First-principles data

manganese carbodiimide (MnCN2) (space group R-3m) by DFT-r2SCAN -> S_vib(50 K) 3.6 J/(mol K), S_vib(100 K) 16.4 J/(mol K), S_vib(200 K) 46.8 J/(mol K), S_vib(298 K) 72.0 J/(mol K), S_vib(600 K) 125.6 J/(mol K), S_vib(1000 K) 170.4 J/(mol K)
SrNiRhSb2 (space group P4/nmm) by DFT-r2SCAN -> energy above the convex hull 21 meV per atom, cohesive energy of the solid 4.06 eV atom⁻¹, electronic DOS g(EF) 0.54 per eV per atom, unrenormalised electronic heat capacity coefficient 6.30 mJ/(mol K²), crystallographic density Dx 7.59 g/cc, ΔHf (incl. SOC) -0.662 eV atom⁻¹
BaNi2Sn (space group R-3m) by DFT-r2SCAN -> energy above the convex hull 122 meV per atom, cohesive energy of the solid 3.95 eV atom⁻¹, electronic DOS g(EF) 0.75 per eV per atom, unrenormalised electronic heat capacity coefficient 7.08 mJ/(mol K²), crystallographic density Dx 6.67 g/cc, ΔHf (incl. SOC) -0.303 eV atom⁻¹
TaRu2Al6 (space group Fmmm) by PBEsol+DMFT -> Sommerfeld coefficient γ 20.547 mJ/(mol K²)